DFT results

Calculations on NiPdS4 [C2/c, no. 15] (at a temperature of 300 K) with r²SCAN+rVV10 yield a cubic anharmonicity of the forces at classical thermal amplitudes as a percentage of the harmonic term of 17, a 4ph percentage of the scattering rate of heat-carrying modes of 10 and a wave-like tunneling share of κ_L in percent of 4. Calculations on AlMg4Sc3 (013) [Immm, no. 71] (top layer Sc, then Mg) with r2SCAN yield an E_vac − E_F of 3.20 eV.